At the DFT-r2SCAN level, FeNi2Rh3 [Cmmm] shows a volume of the conventional unit cell of 305.0 Å³, a number of formula units Z of 4 and a volume per atom of 12.71 Å³.

According to DFT-r2SCAN, Ba3InN [C2/m] has a cell volume of 726.2 Å³, a number of atoms in the cell of 20 and a volume per atom of 36.31 Å³.